{"compound": "sapphire (Al2O3)", "system": "defect pair of Al-site Zn and Al-site Zn", "method": "HSE06 hybrid DFT", "(+/2+) double donor level above the valence band [eV]": 0.23, "(+/2+) double donor level below the conduction band [eV]": 7.87, "(0/+) donor level above the valence band [eV]": 0.54, "(0/+) donor level below the conduction band [eV]": 7.56, "(-/0) acceptor level above the valence band [eV]": 1.01, "(-/0) acceptor level below the conduction band [eV]": 7.09}
{"compound": "SrInSn", "space_group": "No. 194", "method": "r2SCAN meta-GGA", "calculated SOC-corrected band gap [eV]": 0.00}